DFT results

| Crystal | Symmetry | Case | experiment | Method | Remark | Result |
|---|---|---|---|---|---|---|
| NiPd2Pt3 | C2/c | - | - | r²SCAN | - | mean Bader charge (Ni) 0.51 e; mean Bader charge (Pd) 0.03 e; mean Bader charge (Pt) -0.19 e |
| CsNaZn2As2 | P4mm | - | - | mTASK | - | calculated band gap 1.12 eV |
| SrRuAsF | P4/nmm | - | - | r²SCAN | - | elastic constant (C11) 159 GPa; elastic constant (C12) 66.8 GPa; elastic constant (C13) 57.5 GPa; elastic constant (C33) 97.4 GPa; elastic constant (C44) 43.8 GPa; elastic constant (C66) 67.6 GPa |
| Zr2S3Te | P3m1 | +0.5% biaxial strain in the (0001) plane | - | rVV10 | without LO-TO splitting | top optical phonon 311 cm-1 |
| C4H16B2N2 | P-1 | - | - | r2SCAN+rVV10 | - | highest phonon frequency 3143 cm-1; mean phonon frequency 1318 cm-1; Debye temperature of the mean phonon frequency 2528 K; widest phonon gap 931 cm-1; zero point energy 245.1 meV/atom; isochoric specific heat at 298 K 1.60 J/(g K) |
| Y2AgSb4 | P-4m2 | - | - | r2SCAN+rVV10 | - | wavelength (dip in reflectance) 540 nm; reflectance (dip in reflectance) 41 % |
| MgYAu2Zn2 | P-3m1 | - | - | PBEsol | - | lowest optical phonon at the zone centre (negative if imaginary) 64.55 cm⁻¹ |
| C4H7BrINS2 | Cc | - | - | r2SCAN+rVV10 shifted to the HSE06 gap | - | onset of direct absorption at 1 per μm 3.52 eV; calculated onset above band gap 0.08 eV; onset of direct absorption at 10 per μm 4.02 eV; direct absorption at 589 nm 0.00 per μm; efficiency of an ideal solar cell 0.5 μm thick by direct absorption 1.2 % |
| Hf2Ti4Al3C3 | C2/c | - | - | r²SCAN | - | electrons per atom (filled shells, Hf 5d) 2.9; electrons per atom (filled shells, Ti 3d) 2.8; band centre from the Fermi level (filled shells, Ti 3d) -2.34 eV; electrons per atom (filled shells, Al 3p) 2.5; band centre from the Fermi level (filled shells, Al 3p) -2.92 eV; electrons per atom (filled shells, C 2p) 3.3 |
| La3HfP4 | Cmmm | - | - | r²SCAN | - | volume 24.8 Å³/atom |
| SrLaON | R3m | at a temperature of 600 K | - | r²SCAN | - | lattice thermal conductivity 2.8 W/(m K); isotopically pure lattice thermal conductivity 2.8 W/(m K); lattice thermal conductivity in 100 nm grains 2.3 W/(m K); lattice thermal diffusivity 1.3 mm²/s; isochoric heat capacity 2.22 MJ/(m³ K); heat capacity weighted anharmonic linewidth percent of frequency 7.9 |
| La6Co2Sb | Immm | - | - | r²SCAN | - | electrons per atom (filled shells, La 5d) 2.3; band centre from the Fermi level (filled shells, La 5d) -1.58 eV; electrons per atom (filled shells, La 4f) 0.2; band centre from the Fermi level (filled shells, La 4f) -1.28 eV; electrons per atom (filled shells, Co 3d) 7.9; band centre from the Fermi level (filled shells, Co 3d) -1.55 eV |
| B2O3 | P2_12_12_1 | - | B2O3 (amorphous): optical gap = 7.2 eV | HSE06 | - | calculated band gap 10.10 eV |
| LiCuBeSiS4 | I-4 | - | - | HSE06 | - | volume 17.2 Å³/atom |
| Sc2Ge2Te5 | C2/m | - | - | r2SCAN+rVV10 | - | volume 28.8 Å³/atom |
| RbZnBe3F9 | P-6c2 | H in an interstitial position | - | r2SCAN with HSE06 band edges | further charges may be stable | emission width at 300 K (hole capture at charge -1) 1.21 eV |